Bi2KNa2Rb3 (space group P3m1) / r2SCAN + SOC / r2SCAN gap with the coupling 0.00 eV